DFT results

formula, space group, method, result
triclinic C15H14Cl2N2O2, P-1, r2SCAN+rVV10, unit cell volume 718.2 Å³; number of formula units Z 2
Rb3FeO3, C2/m, r2SCAN+rVV10, unit cell volume (Z = 4) 547.1 Å³
rhombohedral CuAgTa2O6, R32, MACE-MPA-0 (machine-learned potential), "unit cell volume (hexagonal axes, Z = 3) 357.4 Å³"
monoclinic Pt4Ag, C2/m, PET-OMat-S (machine-learned potential), unit cell volume 159.3 Å³; number of atoms in the cell 10
monoclinic GdGa3O6, C2/m, PBEsol, unit cell volume 250.0 Å³; number of atoms in the cell 20; volume per atom 12.50 Å³
triclinic Bi12PtCl12, P1, r2SCAN+rVV10, unit cell volume 753.5 Å³; number of atoms in the cell 25
tetragonal Li2BaPbO4, I-42m, r2SCAN, unit cell volume 232.5 Å³; number of formula units Z 2
monoclinic CaTaO2, C2/m, vdW-DF-C09, unit cell volume 92.55 Å³; number of atoms in the cell 8
rhombohedral Sb5Ga2P6As, R3m, SevenNet-l3i5 (machine-learned potential), unit cell volume (hexagonal axes) 1217 Å³; number of formula units Z 3
Co2GeSi, P21/m, PET-OMat-S (machine-learned potential), unit cell volume 100.1 Å³; number of formula units Z 2
tetragonal germanium carbide, P4_2/mnm, SOGGA11, unit cell volume (Z = 4) 99.55 Å³
rhombohedral BaPbSSe, R3m, PBE, "unit cell volume (hexagonal axes, 12 atoms) 382.3 Å³"
orthorhombic K2PtAs2, Cmcm, r2SCAN+rVV10, unit cell volume 532.6 Å³; number of atoms in the cell 20
Pb2ZnSnTe4, R-3m, PBEsol, "unit cell volume (hexagonal axes, 24 atoms) 718.7 Å³"
Pt7Sb, Fm-3m, GFN1-xTB (tight binding), unit cell volume 507.1 Å³; number of atoms in the cell 32
Cd2HgZnS4, Amm2, r2SCAN, unit cell volume (16 atoms) 383.6 Å³
hexagonal Sr3LaO4, P6_3/mmc, r2SCAN, unit cell volume 276.8 Å³; number of formula units Z 2; volume per atom 17.30 Å³
tetragonal U3Si2C2, I4/mmm, LDA, unit cell volume (14 atoms) 209.1 Å³; volume per atom 14.94 Å³
triclinic C24H46Cl2P2Pt, P-1, r2SCAN+rVV10, unit cell volume (Z = 1) 622.5 Å³; volume per atom 8.300 Å³
rhombohedral GaB4P4As, R3m, SevenNet-0 (machine-learned potential), unit cell volume (hexagonal axes) 409.1 Å³; number of formula units Z 3
tetragonal HfTiIn, P4/nmm, r2SCAN, unit cell volume 128.2 Å³; number of formula units Z 2
HfNi4Hg, F-43m, HISS+SOC, unit cell volume (24 atoms) 312.6 Å³
monoclinic Hg5ZnS4TeSe, Pm, GAM, unit cell volume (12 atoms) 351.2 Å³
orthorhombic ordered W0.4Mo0.6, Fmmm, r2SCAN, unit cell volume (20 atoms) 315.1 Å³